First-principles data

Crystal  Symmetry  Theory  Magnetic moment [μB/formula unit]
Zr4RuPd  P4/mmm  DFT (r2SCAN)  0.00